Computed values

We ran HSE06 on AsKZn [No. 198] and found that its computed E_gap is 1.48 eV.

We ran HSE06 on KScSe2 [No. 166] and found that its computed E_gap is 2.29 eV.

When HgS2Zn [No. 186] (uniaxial ε_[11-20] = +2.4%, ε_⊥ = 0) is calculated with PBEsol+D3(BJ)+U, the computed E_gap is 0.32 eV.

We ran DD-r2SCANH with spin-orbit coupling on Ac3AlO6 [Cmc21] and found that its computed E_gap is 6.25 eV.

When CdS3SeY2 [No. 166] is calculated with HSE06, the computed E_gap is 1.83 eV.

When NaTa(BO3)2 [R-3] is calculated with HSE06, the computed E_gap is 5.70 eV.

We ran r2SCAN+rVV10 on I2OPb2 [No. 72] and found that its computed E_gap is 2.34 eV.

When CN2Nb3 [No. 164] is calculated with PBE, the computed E_gap is 0.00 eV.

We ran GW (G0W0@PBE) on rutile SnO2 [P42/mnm] (-4.5% biaxial strain in the (001) plane) and found that its computed E_gap is 2.84 eV. In the lab, unstrained SnO2 (rutile, P42/mnm) shows a band gap of 3.59 eV.

When CsFeGeO4 [No. 82] is calculated with r²SCAN, the computed E_gap is 2.89 eV.

When Cs5I4Br [I4/m] is calculated with r2SCAN+rVV10, the computed E_gap is 4.43 eV.

When B4C4PaPr [No. 83] is calculated with r²SCAN (remark: 4f levels left out), the computed E_gap is 0.00 eV.

We ran r²SCAN on Au3Zn [No. 139] and found that its computed E_gap is 0.00 eV.

When lanthanum digermanide [No. 191] is calculated with PBEsol, the computed E_gap is 0.00 eV. In experiments on LaGe2 (ThSi2 type (tI12), I41/amd), the band gap is 0 eV (a metal, no gap).

We ran HSE06 on Sr2OF2 [P3m1] and found that its computed E_gap is 5.37 eV.

We ran HSE06 on CaGeP2S6 [No. 7] and found that its computed E_gap is 3.05 eV.